Simulation summary

Y<sub>6</sub>AsTe<sub>3</sub>Se<sub>2</sub> (C2/m, no. 12) by r2SCAN+rVV10 → R(450 nm) 19 %, R(550 nm) 25 %, R(633 nm) 43 %, R(650 nm) 47 %
CaYAg<sub>2</sub> (P4/mmm, no. 123) by r2SCAN → density of states at the Fermi level 0.71 per eV per atom
NiSeS (R-3m, no. 166), two-dimensional crystal, 2L by r2SCAN+D3(BJ) → energy of cleavage 0.57 J/m²
KCrAs<sub>2</sub>OSe<sub>6</sub> (C2, no. 5) by r2SCAN+rVV10 → VB1–VB2 splitting in the spin channel of the VBM 0.02 eV
BaMg2O3 (Immm), at 4 GPa by DSH → computed direct gap E<sub>g</sub>,dir 6.444 eV
Co<sub>6</sub>Sn<sub>5</sub>Al (Cmmm, no. 65), using the Co<sub>6</sub>Ga<sub>5</sub>Al cell parameters by r2SCAN → near-Fermi-level density of states (DOS, window half-width ≈ 0.4 eV) 0.748 states/eV per atom
CdInPSe (R3m, no. 160) by PET-MAD-S 1.6 (machine-learned potential) → bulk modulus 57 GPa
TaV<sub>4</sub>W<sub>17</sub>SnAs (I4mm, no. 107) by r2SCAN → mass density 15.97 g/cm^3, E<sub>hull</sub> (compound itself excluded from the hull) 71 meV per atom, E<sub>coh</sub> 7.07 eV per atom, total density of states (TDOS) at E<sub>F</sub> 0.44 per eV per atom
La3PN5 (I4/mcm) by r2SCAN → nearest-neighbour bond length d(P–N) 1.65 Å, nearest-neighbour bond length d(La–N) 2.50 Å
CsGdZnSe<sub>3</sub> (Cmcm, no. 63) by r2SCAN+rVV10 → shear modulus 18.2 GPa, elastic modulus (E) 45.1 GPa, Poisson's ratio ν 0.23, mass density 5.46 g/cm^3, inverse volume compressibility 26.9 GPa, universal elastic anisotropy index 1.3 [measured: density = 5.439 g/cm³ (orthorhombic, 153 K, X-ray density)]
Y<sub>3</sub>Ge (P4<sub>2</sub>/n, no. 86) by r2SCAN → electron occupation of the 4d subshell per yttrium atom 2.0, Y 4d-band center vs. E<sub>F</sub> (occupied states) -1.37 eV, electron occupation of the 4s subshell per germanium atom 1.4, Ge 4s-band center vs. E<sub>F</sub> (occupied states) -8.41 eV, electron occupation of the 4p subshell per germanium atom 3.3, Ge 4p-band center vs. E<sub>F</sub> (occupied states) -2.24 eV
Sc<sub>5</sub>CoGa<sub>2</sub> (Pbam, no. 55) by r2SCAN → bulk modulus 78 GPa
CdHgZnSe<sub>3</sub> (P3m1, no. 156) by TASK → computed direct gap E<sub>g</sub>,dir 1.064 eV
NaLiB2N2H10 (P-1), H vacancy, site 2i at 0.47 0.59 0.62 by r2SCAN with HSE06 band edges (remark: further charges may be stable) → unpaired electron count at charge +1 0.00, unpaired electron count at charge 0 1, unpaired electron count at charge -1 0.00
SrMgGe (Pnma, no. 62), V<sub>Sr</sub><sup>0</sup>, Sr-rich conditions by r2SCAN → formation energy without structural relaxation 2.85 eV, change in net magnetic moment 0.0 μ_B
C<sub>12</sub>H<sub>12</sub>IN<sub>3</sub>O (P-1, no. 2) by HSE06 → computed minimum direct band gap 3.97 eV, computed E<sub>g</sub> (with SOC) 3.69 eV, computed minimum direct band gap with spin-orbit coupling 3.94 eV
SmCrS<sub>3</sub> (Pnma, no. 62) by r2SCAN → single-axis rms displacement u<sub>rms</sub> (Sm, 298 K) 0.079 Å, single-axis rms displacement u<sub>rms</sub> (Cr, 298 K) 0.072 Å, single-axis rms displacement u<sub>rms</sub> (S, 298 K) 0.076 Å
Tl<sub>2</sub>YInI<sub>6</sub> (R3, no. 146) by r2SCAN+rVV10 → V<sub>zz</sub> at the Y nucleus 0.074 ×10²¹ V/m², (V<sub>xx</sub> − V<sub>yy</sub>)/V<sub>zz</sub> at the Y site 0.00, V<sub>zz</sub> at the In nucleus 1.78 ×10²¹ V/m², (V<sub>xx</sub> − V<sub>yy</sub>)/V<sub>zz</sub> at the In site 0.00, In NQCC (absolute value) 33.2 MHz, In NQR frequency ν<sub>NQR</sub> (highest line) 5.54 MHz
BiIn2Te3 (Immm) by r2SCAN+rVV10 → bulk modulus 44 GPa
Mo<sub>3</sub>S<sub>4</sub> (P-1, no. 2) by r2SCAN → elastic modulus c<sub>11</sub> 254 GPa, elastic modulus c<sub>12</sub> 61.0 GPa, elastic modulus c<sub>13</sub> 74.2 GPa, elastic modulus c<sub>22</sub> 201 GPa, elastic modulus c<sub>23</sub> 77.4 GPa, elastic modulus c<sub>33</sub> 270 GPa
PrTaO4 (P21/c) by r2SCAN shifted to the HSE06 gap → refractive index in the long-wavelength limit 2.09, ε<sub>∞</sub> 4.35, index of refraction at 589 nm 2.13, double refraction at long wavelengths 0.038, birefringence at 589 nm 0.039, V<sub>d</sub> 34
Ba<sub>5</sub>Ga<sub>3</sub>Al<sub>2</sub>Sn (P-6m2, no. 187) by r2SCAN → E<sub>form</sub> -0.54 eV per atom
PrErS<sub>3</sub> (P2<sub>1</sub>/m, no. 11) by r2SCAN → nearest-neighbour bond length d(Er–S) 2.61 Å, nearest-neighbour bond length d(Pr–S) 2.85 Å
Fr<sub>2</sub>NaTmCl<sub>6</sub> (Fm-3m, no. 225) by r2SCAN+rVV10 → energy separation between the two highest valence bands 0.00 eV
In<sub>2</sub>Ga<sub>2</sub>S<sub>5</sub>Se (C2, no. 5), uniaxial [100] strain of -1.5% by r2SCAN → volume per atom 20.7 Å3/atom
SrCuV<sub>2</sub>O<sub>7</sub> (Pnma, no. 62) by r2SCAN → ΔE<sub>hull</sub> 7 meV per atom, E<sub>coh</sub> 5.63 eV per atom, mass density 4.16 g/cm^3
RhAsS (P213) by r2SCAN → ΔE<sub>hull</sub> 7 meV per atom, E<sub>coh</sub> 4.49 eV per atom, mass density 7.12 g/cm^3 [measured: RhAsS (pyrite-type derivative): density = 7.22 g/cm³ (298 K, X-ray density)]
Li3MoS3F3 (R3) by optB88-vdW → hole effective mass (harmonic mean over directions) 0.392 m0
SrPd(SeO3)2 (C2/c) by r2SCAN → energy separation between the two highest valence bands 0.00 eV
Cs4BrClF2 (P2/m) by r2SCAN+rVV10 → E<sub>form</sub> -2.51 eV per atom
La<sub>2</sub>AlRhO<sub>6</sub> (Pmc2<sub>1</sub>, no. 26) by r2SCAN → shear modulus 92 GPa, elastic modulus (E) 238 GPa
La<sub>2</sub>Pd<sub>2</sub>Al (P4/mbm, no. 127) by r2SCAN → electron occupation of the 5d subshell per lanthanum atom 2.1, La 5d-band center vs. E<sub>F</sub> (occupied states) -2.34 eV, electron occupation of the 4f subshell per lanthanum atom 0.2, La 4f-band center vs. E<sub>F</sub> (occupied states) -2.09 eV, electron occupation of the 4d subshell per palladium atom 9.2, Pd 4d-band center vs. E<sub>F</sub> (occupied states) -3.45 eV